Computed values

Within r2SCAN+rVV10, amorphous 63Al2O3·31.9MgO·5La2O3 (remark: a learned potential made the glass) is found to have a harmonic phonon specific heat at 500 K of 0.912 J/g·K and a harmonic phonon specific heat at 600 K of 0.957 J/g·K.

Hf4NbGa3 (I4/mcm) was studied in DFT-r2SCAN, where its density of states at the Fermi level equals 0.70 per eV per atom.

amorphous 51.5Nb2O5·21.2TiO2·16.7WO3·10.6SiO2 was studied in r2SCAN+rVV10 (remark: a learned potential made the glass; the cells have voids), where its harmonic phonon specific heat at 500 K equals 0.571 J/g·K and its harmonic phonon specific heat at 600 K equals 0.594 J/g·K.

Within HSE06 + spin-orbit coupling, holes in SrSi6N8 (Imm2) is found to have a Seebeck coefficient at 600 K and a carrier concentration of 1e+18 cm⁻³ of 759 μV K⁻¹, a Seebeck coefficient at 600 K and a carrier concentration of 1e+19 cm⁻³ of 561 μV K⁻¹, a Seebeck coefficient at 600 K and a carrier concentration of 1e+20 cm⁻³ of 364 μV K⁻¹ and a Seebeck coefficient at 600 K and a carrier concentration of 1e+21 cm⁻³ of 170 μV K⁻¹.

Within r2SCAN+rVV10, a film of Ca3WO6(001) on Ge(100) is found to have a work of separation of 1.52 J/m2, a d_min (film–substrate) of 1.86 Å and an interface dipole of -2.39 eV.

Ge at the Al position (Ge_Al) in V7Al (R-3m) (1/4 substitution) was studied in vdW-DF3-opt1 (remark: doubtful: it includes the strain energy of another functional's geometry), where its energy of substitution equals -0.44 eV.

Within r2SCAN+rVV10, La6GeP2Te3 (C2/m) is found to have an optical reflectivity R at 450 nm of 32 %, an optical reflectivity R at 550 nm of 28 %, an optical reflectivity R at 633 nm of 23 % and an optical reflectivity R at 650 nm of 23 %.

Within DFT-r2SCAN, Co2TaAl3 (Cmmm) is found to have a theoretical density of 7.839 g/cm³, an average nearest-neighbor distance ⟨d_NN⟩ of 2.591 Å, a lattice parameter a of 3.836 Å, a cell length b of 11.45 Å, a length of lattice vector c of 3.664 Å and an average distance from the Co site to its 12 nearest neighbors of 2.657 Å.

ThBiSb (P4/nmm) was studied in r2SCAN+rVV10, where its 6d-projected local density of states at the Fermi level per eV per thorium atom equals 0.17, its 5f-projected local density of states at the Fermi level per eV per thorium atom equals 0.16, its 6s-projected local density of states at the Fermi level per eV per bismuth atom equals 0.033, its 6p-projected local density of states at the Fermi level per eV per bismuth atom equals 0.34, its 5s-projected local density of states at the Fermi level per eV per antimony atom equals 0.004 and its 5p-projected local density of states at the Fermi level per eV per antimony atom equals 0.22.

Within DFT-r2SCAN, V6NiGa (Pm-3) is found to have an unscreened Drude plasma frequency ħω_p of 3.24 eV, a ħω of the lowest plasmon of 18.73 eV, a plasmonic quality factor −ε_1/ε_2 at 633 nm of 0.38, a solar-weighted absorptance of an optically thick sample of 33 %, a T_lum (film thickness 10 nm) of 15 % and a mean ε2 over 800–2500 nm (interband only, no Drude term) of 65.

LaAu2(SO4)4 (C2/m) was studied in DFT-r2SCAN, where its K_0 equals 36 GPa.

Within DFT-r2SCAN, Ba2ZnWO6 (barium zinc tungstate) (Fm-3m) is found to have a mean Ba on-site force constant of 114 N/m, a mean Zn on-site force constant of 102 N/m, a mean W on-site force constant of 606 N/m and a mean O on-site force constant of 184 N/m.

Within r2SCAN+rVV10 with HSE06 band edges, a GeSb2Te4(0001)/HgI2(001) junction is found to have a valence-band edge of GeSb2Te4 above that of HgI2 of 1.51 eV.

Ti2SeS (P-6m2) ((1+1) SL) was studied in DFT-HSE06, where its N(E) within ~0.4 eV of E_F equals 0.367 states/eV per atom.

RbTaB2O6 (Pmn21) was studied in DFT-r2SCAN, where its zz component of the Rb electric-field-gradient tensor in its principal axis system equals 2.19 ×10²¹ V/m², its electric field gradient asymmetry η at the rubidium nucleus equals 0.42, its Rb quadrupolar coupling constant C_Q (absolute value) equals 7.08 MHz, its highest Rb NQR frequency equals 3.65 MHz, its zz component of the Ta electric-field-gradient tensor in its principal axis system equals -17.4 ×10²¹ V/m² and its electric field gradient asymmetry η at the tantalum nucleus equals 0.26.

Within r2SCAN+rVV10 shifted to the HSE06 gap, NbP2Se8 (P-4n2) is found to have a computed absorption onset energy minus bandgap of 0.11 eV, an optical absorption edge at 10 μm⁻¹ (direct transitions only) of 2.71 eV, a coefficient of direct absorption for 589 nm light of 4.9 per μm and an ideal PCE at 0.5 μm absorber thickness (direct transitions only) of 24.3 %.